Computed values

We ran HSE06+SOC on electrons in CaYAlO4 (I4mm) and found that its Seebeck coefficient at 900 K (doping 1e+18 per cm³) is -567 μV/K, its Seebeck coefficient at 900 K (doping 1e+19 per cm³) is -370 μV/K and its Seebeck coefficient at 900 K (doping 1e+20 per cm³) is -183 μV/K.
We ran HSE06+SOC on holes in Hf3ZrO8 (P-1) and found that its Seebeck coefficient at 900 K (doping 1e+18 per cm³) is 786 μV/K, its Seebeck coefficient at 900 K (doping 1e+19 per cm³) is 588 μV/K, its Seebeck coefficient at 900 K (doping 1e+20 per cm³) is 389 μV/K and its Seebeck coefficient at 900 K (doping 1e+21 per cm³) is 191 μV/K.
We ran HSE06+SOC on holes in cubic lithium oxide (Li2O) (No. 225) and found that its Seebeck coefficient at 900 K (doping 1e+18 per cm³) is 871 μV/K, its Seebeck coefficient at 900 K (doping 1e+19 per cm³) is 673 μV/K, its Seebeck coefficient at 900 K (doping 1e+20 per cm³) is 475 μV/K and its Seebeck coefficient at 900 K (doping 1e+21 per cm³) is 280 μV/K.
When electrons in monoclinic Er2Mo2C3 (No. 12) is calculated with r²SCAN+SOC (remark: The undoped crystal's own electrons and holes change the coefficient by 10 μV/K or more up to 10²⁰ per cm³ at 300 K, up to 10²¹ at 600 K and up to 10²¹ at 900 K, and the second set's often at heavier doping and lower temperature too. Those values hang on the overlap, and on giving electrons and holes the same relaxation time. r2SCAN can close a real gap), the Seebeck coefficient at 900 K (doping 1e+18 per cm³) is -15 μV/K, the Seebeck coefficient at 900 K (doping 1e+19 per cm³) is -15 μV/K, the Seebeck coefficient at 900 K (doping 1e+20 per cm³) is -16 μV/K and the Seebeck coefficient at 900 K (doping 1e+21 per cm³) is -19 μV/K.
When electrons in monoclinic Sr(IO3)2·H2O (No. 15) is calculated with r²SCAN+SOC, the Seebeck coefficient at 900 K (doping 1e+18 per cm³) is -729 μV/K, the Seebeck coefficient at 900 K (doping 1e+19 per cm³) is -531 μV/K, the Seebeck coefficient at 900 K (doping 1e+20 per cm³) is -334 μV/K and the Seebeck coefficient at 900 K (doping 1e+21 per cm³) is -144 μV/K.
We ran HSE06+SOC on electrons in rhombohedral BaGe7P12 (No. 148) and found that its Seebeck coefficient at 900 K (doping 1e+18 per cm³) is -737 μV/K, its Seebeck coefficient at 900 K (doping 1e+19 per cm³) is -539 μV/K, its Seebeck coefficient at 900 K (doping 1e+20 per cm³) is -341 μV/K and its Seebeck coefficient at 900 K (doping 1e+21 per cm³) is -141 μV/K.
When electrons in tetragonal LaVO4 (I41/amd) is calculated with r²SCAN+SOC, the Seebeck coefficient at 900 K (doping 1e+18 per cm³) is -669 μV/K, the Seebeck coefficient at 900 K (doping 1e+19 per cm³) is -471 μV/K, the Seebeck coefficient at 900 K (doping 1e+20 per cm³) is -276 μV/K and the Seebeck coefficient at 900 K (doping 1e+21 per cm³) is -107 μV/K.
When electrons in yavapaiite-type BaGe(PO4)2 (C2/m) is calculated with r²SCAN+SOC, the Seebeck coefficient at 900 K (doping 1e+18 per cm³) is -637 μV/K, the Seebeck coefficient at 900 K (doping 1e+19 per cm³) is -440 μV/K, the Seebeck coefficient at 900 K (doping 1e+20 per cm³) is -257 μV/K and the Seebeck coefficient at 900 K (doping 1e+21 per cm³) is -122 μV/K.